Simulation summary

| Formula | Symmetry | Method | Result |
|---|---|---|---|
| Ag2CdSiTe4 | I-42m | r2SCAN | cell volume V 505.1 Å³; number of atoms in the cell 16 |
| γ-LiFeO2 | I41/amd | HSE06 | cell volume 142.6 Å³; number of formula units Z 4 |
| Ba$_2$O$_6$PbTi | Amm2 | SevenNet-l3i5 (machine-learned potential) | cell volume 305.3 Å³; number of atoms in the cell 20; volume per atom 15.26 Å³ |
| LiNbIrIn | F-43m | PBEsol | volume of the unit cell 249.2 Å³; number of formula units Z 4; volume per atom 15.57 Å³ |
| Bi$_5$SbSe$_6$ | P3m1 | PBE+D3(BJ) | unit-cell volume 344.3 Å³; number of formula units Z 1; volume per atom 28.69 Å³ |
| AsAu$_5$Ni | P4/mmm | HSE06 | unit cell volume 124.2 Å³; number of atoms in the cell 7; volume per atom 17.75 Å³ |
| LaMnSbO6 | P312 | PBEsol | cell volume (9 atoms) 117.6 Å³ |
| CCrNNb | P3m1 | PBEsol | cell volume V 38.14 Å³; number of atoms in the cell 4 |